First-principles data

## MgIn2Br4 in Fd-3m
GGA-PBE results
total spin moment per formula unit: 0.00 μB

## Sc2NbVO7 in Cm
HISS results
remark: another spin order may be lower
total spin moment per formula unit: 2.00 μB

## K3Sr5Nb4V4O24 in C2
r²SCAN results
total spin moment per formula unit: 5.00 μB

## HfCuAl in Imma
r²SCAN results
total spin moment per formula unit: 0.92 μB

## Sc9Al3N2 in P-3m1
r²SCAN results
remark: the magnetic order is undecided
total spin moment per formula unit: 1.8 μB

## Sr2GeS4 in P2_1/m
r²SCAN results
total spin moment per formula unit: 0.00 μB

## Ca2TmTaO6 in Imm2
r²SCAN results
remark: 4f moments left out
total spin moment per formula unit: 0.00 μB

## Mg5CuNi2O8 in P4/mmm
r2SCAN+rVV10 results
remark: doubtful; other calculations of this phase find no net moment
total spin moment per formula unit: 3.03 μB

## NdNi2Sn2 in P4/nmm
r²SCAN results
remark: 4f moments left out
total spin moment per formula unit: 0.00 μB

## padmaite (BiPdSe)
r²SCAN results
total spin moment per formula unit: 0.00 μB

## RbFeZnAs2 in I-4m2
r2SCAN+rVV10 results
total spin moment per formula unit: 0.00 μB

## CuZnP2O7 in C2
HSE results
remark: other calculations of this phase find no net moment
total spin moment per formula unit: 1.00 μB

## Cu2S (copper(I) sulfide) in Cmcm
r²SCAN results
total spin moment per formula unit: 0.00 μB

## ZrICl in Pnma
HSEsol results
total spin moment per formula unit: 0.00 μB

## Ba2CdO3 in Immm
r²SCAN results
total spin moment per formula unit: 0.00 μB

## Fe2Mn in C2/m
GGA-PBEsol results
total spin moment per formula unit: 0.00 μB

## RuCo3Ni2 in Pmmm
r²SCAN results
remark: another spin order may be lower
total spin moment per formula unit: 7.59 μB

## Hf2Ta2O9 in P-1
HSE results
total spin moment per formula unit: 0.00 μB

## La4OsMo5O24 in P1
r2SCANh results
remark: the magnetic order is undecided
total spin moment per formula unit: 2.00 μB

## CoPtPdNi in Pmmm
vdW-DF-cx results
remark: another spin order may be lower
total spin moment per formula unit: 3.32 μB

## Mn4Fe2PbSn in P-4m2
r²SCAN results
remark: not the ground state
total spin moment per formula unit: 18.11 μB

## CrFe4Ir in F-43m
r²SCAN results
total spin moment per formula unit: 7.54 μB

## Ca3ZnP in Pnma
r2SCAN+rVV10 results
total spin moment per formula unit: 0.00 μB

## FeNiB2 in Amm2
GGA-PBE results
remark: other calculations of this phase find no net moment
total spin moment per formula unit: 1.00 μB

## TbFeSi2 in P2_1/m
r²SCAN results
remark: 4f moments left out
total spin moment per formula unit: 0.00 μB

## NaCrO2 (sodium chromite) in C2/m
HSE results
total spin moment per formula unit: 0.00 μB

## BaKr2F6 in C2/m
r²SCAN results
total spin moment per formula unit: 0.00 μB

## Tl2UCl6 in C2/m
r2SCAN+U results
total spin moment per formula unit: 2.00 μB

## SiI2 (silicon diiodide) in R-3m
r2SCAN+D4 results
total spin moment per formula unit: 0.00 μB

## KTaCl6 in C2/c
r2SCAN+rVV10 results
total spin moment per formula unit: 0.00 μB

## HfFeIr2Co2Ga2 in P-4m2
mBEEF results
remark: another spin order may be lower
total spin moment per formula unit: 5.90 μB

## delafossite copper indium oxide in R-3m
r²SCAN results
total spin moment per formula unit: 0.00 μB